First-principles data

a-HfO<sub>2</sub> with a crystalline Hf<sub>3</sub>YN<sub>4</sub> metal gate, interfacial oxygen 2 nm⁻² was studied in r²SCAN with HSE06 band edges (remark: a learned potential made the glass; doubtful), where its hole barrier equals 4.401 eV.